Computed values

At the HSE06 level, Sc_Ba in fluorite-type barium fluoride shows a donor level (0/1+) above Ev of 7.64 eV, a donor level (0/1+) below Ec of 1.12 eV, an acceptor level (1-/0) above Ev of 8.02 eV, an acceptor level (1-/0) below Ec of 0.75 eV, a double acceptor level (2-/1-) above Ev of 8.68 eV and a double acceptor level (2-/1-) below Ec of 0.09 eV.
At the HSE06 level, C_O in rhombohedral samarium oxyfluoride (remark: further charges may be stable; 4f levels left out) shows a double acceptor level (2-/1-) above Ev of 4.01 eV and a double acceptor level (2-/1-) below Ec of 2.23 eV.
At the r2SCAN level, the O_i-O_i complex in β-silicon nitride (P63/m, hexagonal) (remark: O_i–O_i(-4) may not be converged; O_i–O_i can rearrange into a lower defect) shows a transition level (4-/2-) above Ev of 3.23 eV.
According to r2SCAN with HSE06 band edges, O on F's site in ZnRhF5 (C2/c) (site 4e at 0 0.12 0.25) (remark: further charges may be stable) has an acceptor level (1-/0) above Ev of 2.40 eV and an acceptor level (1-/0) below Ec of 0.83 eV.
At the r2SCAN+rVV10 with HSE06 band edges level, Se_Si in silicon diselenide (I4/mcm, tetragonal) (remark: further charges may be stable) shows an acceptor level (1-/0) above Ev of 1.64 eV, an acceptor level (1-/0) below Ec of 0.86 eV, a double acceptor level (2-/1-) above Ev of 2.15 eV and a double acceptor level (2-/1-) below Ec of 0.35 eV.
According to r2SCAN with HSE06 band edges, Li_Ca in wollastonite-2M (calcium metasilicate) (site 4e at 0.03 0.12 0.25) (remark: further charges may be stable) has an acceptor level (1-/0) above Ev of 1.97 eV and an acceptor level (1-/0) below Ec of 4.74 eV.
According to HSE06, Mg_i in amorphous Ga2O3 (mean over sites) (remark: this method failed its lab check; a learned potential made the glass; the carrier often lies away from the defect; often metastable) has a transition level (0/2+) above Ev of 3.70 eV and a transition level (0/2+) below Ec of 0.05 eV.
According to DD-RSH-CAM, V_F in t-barium tetrafluorostannate (site 2c at 0.25 0.25 0.81) has a donor level (0/1+) above Ev of 4.62 eV, a donor level (0/1+) below Ec of 1.14 eV, an acceptor level (1-/0) above Ev of 5.11 eV and an acceptor level (1-/0) below Ec of 0.64 eV.
At the DD-RSH-CAM level, H_i in Ca5Si2N6 (C2/m, monoclinic) shows a transition level (1-/1+) above Ev of 2.60 eV and a transition level (1-/1+) below Ec of 1.77 eV.
At the r2SCAN with HSE06 band edges level, O_i in NaYPO4F (C2/m, monoclinic) (remark: further charges may be stable) shows a double donor level (1+/2+) above Ev of 0.59 eV, a double donor level (1+/2+) below Ec of 6.93 eV, a donor level (0/1+) above Ev of 1.20 eV, a donor level (0/1+) below Ec of 6.32 eV, a transition level (2-/0) above Ev of 3.65 eV and a transition level (2-/0) below Ec of 3.87 eV.
At the r2SCAN+rVV10 with HSE06 band edges level, In_Cd in InCdAgSe3 (Cm, monoclinic) shows a donor level (0/1+) above Ev of 0.73 eV and a donor level (0/1+) below Ec of 0.01 eV.
At the DD-RSH-CAM level, Mo on V's site in ScVO4 (Cmcm) (remark: further charges may be stable) shows a donor level (0/1+) above Ev of 4.82 eV and a donor level (0/1+) below Ec of 1.43 eV.
According to HSE06, V_Mg in magnesium oxide (Fm-3m, cubic) has a transition level (1-/2+) above Ev of 0.52 eV, a transition level (1-/2+) below Ec of 6.03 eV, a double acceptor level (2-/1-) above Ev of 1.09 eV and a double acceptor level (2-/1-) below Ec of 5.45 eV.
At the r2SCAN+rVV10 with HSE06 band edges level, Cu_i in tin monoxide (Pmn21, orthorhombic) (remark: further charges may be stable) shows a donor level (0/1+) above Ev of 2.04 eV and a donor level (0/1+) below Ec of 0.04 eV.
At the HSE06 level, V_O in Mo2Zn3O9 (P21/m, monoclinic) (site 2e at 0.34 0.25 0.74) (remark: further charges may be stable) shows a transition level (0/2+) above Ev of 2.61 eV, a transition level (0/2+) below Ec of 1.88 eV, an acceptor level (1-/0) above Ev of 3.89 eV and an acceptor level (1-/0) below Ec of 0.60 eV.
At the HSE06 level, interstitial H in KBePO4 (Pna21) shows a transition level (1-/1+) above Ev of 4.21 eV and a transition level (1-/1+) below Ec of 2.99 eV.